According to r2SCAN+rVV10, monoclinic C2H2KN9 in P21/c has an average Bader volume of K of 19.4 Å3, an average Bader volume of C of 5.1 Å3, an average Bader volume of N of 14.0 Å3 and an average Bader volume of H of 2.7 Å3.

According to PBEsol, MgIrZn2 in I-4m2 (remark: without LO-TO splitting) has a highest Γ-point phonon frequency of 321 1/cm.

At the optB88-vdW level, orthorhombic AuPtAg10 in Fmmm shows a volume of 17.7 Å^3/atom.

At the r²SCAN level, triclinic BiTlAg2I4Br2 in P1 shows a CBM effective mass of 0.48 m_e.

At the r2SCAN+rVV10 level, triclinic MoTe4Br in P-1 shows a CBM effective mass of 0.49 m_e.

According to HSE06, monoclinic MoTaSm5O12 in C2 (remark: 4f levels left out) has a computed band gap of 2.40 eV.

According to HSE06, triclinic C5H10Cl2CuN4 in P-1 has a maximum absolute local magnetic moment on Cu (atomic-sphere integration) of 0.68 μB and a maximum absolute local magnetic moment on Cl (atomic-sphere integration) of 0.14 μB.

At the r²SCAN level, a neutral O vacancy defect (VO) (site 1 of 4) in orthorhombic Ti2WNbO8 in Cmm2 (24-atom cell) shows an average outward displacement of the defect's nearest neighbors of -0.007 Å and a maximum host-atom displacement of 0.268 Å.